First-principles data

Am5 La1 N6 [C2/m]; r2SCAN; calculated SOC-corrected band gap: 0.00 eV
BiSnSe [Cm]; HSE06; calculated SOC-corrected band gap: 0.00 eV
Ag2 Mo3 O12 Se1 [P2_1/c]; HSE06; calculated SOC-corrected band gap: 2.71 eV
Ac1 K4 O8 Pm3 [R-3m]; HSE06 (remark: 4f levels left out); calculated SOC-corrected band gap: 4.67 eV